PbHgSe₂ in C2/m by r2SCAN -> unit-cell volume 423.8 Å³, number of formula units Z 4, volume per atom 26.49 Å³
BeHfN₂ in P3m1 by PBE -> unit-cell volume (4 atoms) 42.08 Å³
SbIO₆ in R3̄ by r²SCAN+rVV10 -> unit-cell volume (hexagonal axes) 274.3 Å³, number of formula units Z 3
LaLuY₂O₆ in Pm by PBEsol -> unit-cell volume (10 atoms) 137.5 Å³
Ga3AlP4 in I-42m by LDA -> unit-cell volume 321.3 Å³, number of formula units Z 2
disodium metasilicate in Cmc2₁ by PBE -> unit-cell volume 318.9 Å³, number of atoms in the cell 24, volume per atom 13.29 Å³
ThRhH6 in P-6 by r2SCAN -> unit-cell volume 67.12 Å³, number of atoms in the cell 8
Ag₄Al₄S₅O₃ in P1 by LDA -> unit-cell volume (Z = 1) 271.8 Å³